First-principles data

alpha-B₂O₃ (P3₁21) / DD-RSH-CAM / calculated bandgap difference (lowest direct − fundamental, DD-RSH-CAM): 0.27 eV
Be2 S1 Se1 (P4̄m2) / DD-RSH-CAM with spin-orbit coupling / calculated bandgap difference (lowest direct − fundamental, DD-RSH-CAM): 0.18 eV
ZnAl₂O₄ spinel (Fd3̄m) / DD-RSH-CAM with spin-orbit coupling / calculated bandgap difference (lowest direct − fundamental, DD-RSH-CAM): 0.00 eV
Hf2O3Se (P21) / DD-RSH-CAM with spin-orbit coupling / calculated bandgap difference (lowest direct − fundamental, DD-RSH-CAM): 0.14 eV
Cd1 In2 P4 Si1 (I4̄2m) / DD-RSH-CAM with spin-orbit coupling / calculated bandgap difference (lowest direct − fundamental, DD-RSH-CAM): 0.00 eV
Bi2O(SeO3)2 (P42/ncm) / DD-RSH-CAM with spin-orbit coupling / calculated bandgap difference (lowest direct − fundamental, DD-RSH-CAM): 0.07 eV
Mg2 O7 V2 (P1̄) / DD-RSH-CAM / calculated bandgap difference (lowest direct − fundamental, DD-RSH-CAM): 0.02 eV
Nd3GaO6 (Cmc21) / DD-RSH-CAM (remark: 4f levels left out) / calculated bandgap difference (lowest direct − fundamental, DD-RSH-CAM): 0.15 eV
Bi3 O7 Ta1 (C222₁) / DD-RSH-CAM with spin-orbit coupling / calculated bandgap difference (lowest direct − fundamental, DD-RSH-CAM): 0.11 eV